DFT results

CaVF5 (space group Immm) / SevenNet-0 (machine-learned potential) (remark: not the ground state) / conventional cell volume: 219.0 Å³ / number of formula units Z: 2 / volume per atom: 15.64 Å³
La2 Mg1 Pt1 Se5 (space group I4/mcm, #140) / r²SCAN+rVV10 / volume of the unit cell: 935.3 Å³ / number of atoms in the cell: 36
MgO (space group F-43m) / DFT-PBEsol / cell volume V (Z = 4): 95.82 Å³
Co1 F6 Ni1 (space group P-1, #2) / r²SCAN+U / unit cell volume: 181.3 Å³ / number of atoms in the cell: 16 / volume per atom: 11.33 Å³
Cl4 F1 K2 Mn1 (space group P4/mmm, #123) / SevenNet-0 (machine-learned potential) / volume of the unit cell (8 atoms): 211.4 Å³ / volume per atom: 26.42 Å³
Co6 O13 Sr4 (space group Fmm2, #42) / PBE+U / unit cell volume (Z = 4): 1587 Å³
Cu2 La1 Pt2 (space group P4/mmm, #123) / vdW-DF3-opt2 / unit-cell volume (Z = 1): 92.11 Å³
Cu2O(SO4) (space group C2/m) / BLYP / volume of the unit cell (Z = 4): 420.5 Å³
KNaMn2Fe2As4 (space group Cmm2) / SevenNet-0 (machine-learned potential) / unit-cell volume (20 atoms): 391.1 Å³
Ag2 F6 Rb1 (space group P4/mmm, #123) / DFT-r2SCAN / cell volume V: 150.2 Å³ / number of atoms in the cell: 9
Sc2InN3 (space group I4/mmm) / DFT-PBE / volume of the conventional unit cell (Z = 2): 144.9 Å³
Ga3AlP2As2 (space group P3m1) / PET-OMat-S (machine-learned potential) / conventional cell volume: 178.1 Å³ / number of formula units Z: 1
Br6 Cr1 In1 Rb2 (space group P-1, #2) / DFT-r2SCAN / conventional cell volume (20 atoms): 672.0 Å³
Hg1 Se1 Te1 Zn1 (space group P3m1, #156) / Stillinger-Weber (force field) / unit cell volume: 224.0 Å³ / number of formula units Z: 2
Pt1 S6 Sn1 Zr1 (space group P3m1, #156) / r²SCAN+D3(BJ) / unit cell volume: 192.3 Å³ / number of atoms in the cell: 9
Cd1 Ga1 In1 O4 (space group R3m, #160) / SevenNet-0 (machine-learned potential) / unit cell volume (hexagonal axes): 279.3 Å³ / number of atoms in the cell: 21